Q: What does r2SCAN+rVV10 give for Cs3ICl2 in P-3m1?
A: The me* (∥ ab) is 0.42 m_0 and the electron m* (∥ c) is 0.38 m_0.

Task: estimate the r2SCAN+rVV10 result for KPbBiBr6 in P-31c.
Answer: me* (∥ ab) 0.55 m_0 and electron m* (∥ c) 1.6 m_0

Q: What does r²SCAN give for Li2BiIO6 in R-3?
A: The me* (∥ ab) is 1.0 m_0 and the electron m* (∥ c) is 0.51 m_0.

Q: What does r²SCAN give for Ba3As2O6 in P-1?
A: The electron m* at 18° relative to [110] is 1.8 m_0, the electron m* at 10° relative to [1−10] is 2.0 m_0 and the effective electron mass at 5° to the ab-plane normal is 8.0 m_0.

Task: estimate the r²SCAN result for AuIn2PuO8 in C2/m.
Answer: effective electron mass in the b direction 1.9 m_0, effective electron mass at 2° to the ab-plane normal 3.2 m_0 and electron effective mass along a direction 2° from [100] 13 m_0

Q: What does r²SCAN give for Tb2ZrS5 in Pnma?
A: The effective electron mass in the b direction is 0.49 m_0, the electron m* (∥ c) is 0.96 m_0 and the me* along a is 1.3 m_0.

Task: estimate the r2SCAN+U result for SrCoOsO6 in P312.
Answer: me* (∥ ab) 6.3 m_0 and electron m* (∥ c) 12 m_0

Task: estimate the r2SCAN+rVV10 result for K2LiLuSb2 in Ibam.
Answer: electron m* (∥ c) 0.56 m_0, me* along a 2.1 m_0 and effective electron mass in the b direction 4.6 m_0

Task: estimate the r²SCAN result for SrCuAs2O7 in P21/c.
Answer: electron effective mass me* at 11° from c 16 m_0

Task: estimate the r²SCAN result for CuMg(SO4)2 in P21/c.
Answer: electron m* (∥ c) 6.9 m_0 and effective electron mass in the b direction 9.1 m_0

Task: estimate the r2SCAN+rVV10 result for CsNpTiS4 in P-1.
Answer: effective electron mass at 19° to the b* axis 2.9 m_0, electron effective mass along a direction 18° from [100] 4.4 m_0 and effective electron mass at 3° to the ab-plane normal 8.4 m_0

Q: What does r2SCAN+U+rVV10 give for V3BrCl7 in Cm?
A: The effective electron mass in the b direction is 3.8 m_0 and the me* along a is 5.6 m_0.

Task: estimate the r²SCAN result for Zn2AuInS4 in I-42m.
Answer: me* (∥ ab) 0.14 m_0 and electron m* (∥ c) 0.16 m_0

Q: What does r²SCAN give for CaSnS3 in R-3?
A: The me* (∥ ab) is 1.2 m_0 and the electron m* (∥ c) is 1.1 m_0.

Q: What does r²SCAN give for SrGa2S4 in I422?
A: The me* (∥ ab) is 0.50 m_0 and the electron m* (∥ c) is 0.38 m_0.

Task: estimate the r2SCAN+U result for NiSeO4 in Pmn21.
Answer: electron m* (∥ c) 0.46 m_0, effective electron mass in the b direction 0.46 m_0 and me* along a 0.63 m_0

Q: What does r2SCAN+rVV10 give for PtIr2(NH3)10Cl10 in C2/m?
A: The effective electron mass in the b direction is 0.25 m_0 and the me* along a is 1.3 m_0.

Task: estimate the r2SCAN+rVV10 result for RbSbS2 in P-1.
Answer: effective electron mass along a direction 3° from [010] 0.31 m_0, conduction-band effective mass 3° off the bc-plane normal 5.6 m_0 and electron effective mass me* at 10° from c 6.7 m_0

Q: What does r2SCAN+rVV10 give for Mn2HfTe4 in C2/m?
A: The effective electron mass in the b direction is 0.11 m_0, the electron effective mass along a direction 2° from [100] is 0.40 m_0 and the effective electron mass at 2° to the ab-plane normal is 9.1 m_0.

Q: What does r²SCAN give for NaCuGaF6 in P-31c?
A: The me* (∥ ab) is 23 m_0.

Task: estimate the r²SCAN result for Tl2HgSiF6 in C2/m.
Answer: me* along a 0.53 m_0, effective electron mass in the b direction 0.59 m_0 and effective mass of electrons along the ab-plane normal 0.82 m_0

Task: estimate the r²SCAN result for Ag2ZnSiO4 in I-4.
Answer: me* (∥ ab) 0.33 m_0 and electron m* (∥ c) 0.36 m_0

Q: What does r2SCAN+rVV10 give for Ba2LaGaS5 in Cmc21?
A: The me* along a is 0.19 m_0, the electron m* (∥ c) is 0.57 m_0 and the effective electron mass in the b direction is 1.3 m_0.

Q: What does r2SCAN+U give for Na2SrVO(PO4)2 in Pnma?
A: The effective electron mass in the b direction is 8.1 m_0 and the electron m* (∥ c) is 44 m_0.

Task: estimate the r2SCAN+rVV10 result for MnSnS4 in P2/m.
Answer: effective electron mass in the b direction 0.51 m_0, conduction-band effective mass 12° off the bc-plane normal 0.73 m_0 and electron effective mass me* at 12° from c 1.2 m_0

Q: What does r²SCAN give for Sr4Nb3O10(PO4) in P1?
A: The me* along a is 0.94 m_0 and the conduction-band effective mass along the ac-plane normal is 42 m_0.

Q: What does r2SCAN+rVV10 give for C24H42As2Br2Pd in P-1?
A: The electron m* at 23° relative to [110] is 1.2 m_0, the effective electron mass along a direction 21° from [010] is 3.5 m_0 and the effective electron mass at 5° to the ab-plane normal is 10 m_0.

Task: estimate the r2SCAN+rVV10 result for Cs3Tb2TmS6 in C2/m.
Answer: me* along a 0.43 m_0, effective electron mass in the b direction 0.44 m_0 and effective mass of electrons along the ab-plane normal 0.56 m_0

Task: estimate the r2SCAN+rVV10 result for C7H5AgN2 in P21/c.
Answer: me* along a 2.6 m_0, effective electron mass in the b direction 3.3 m_0 and effective mass of electrons along the ab-plane normal 18 m_0

Q: What does r²SCAN give for RbBa2OsO5 in Immm?
A: The me* along a is 0.84 m_0.

Q: What does r2SCAN+rVV10 give for Tl6PbBr8 in R-3?
A: The me* (∥ ab) is 1.0 m_0 and the electron m* (∥ c) is 0.72 m_0.

Q: What does r2SCAN+rVV10 give for SrCaMgBi2 in Cmc21?
A: The me* along a is 0.13 m_0, the electron m* (∥ c) is 0.70 m_0 and the effective electron mass in the b direction is 0.83 m_0.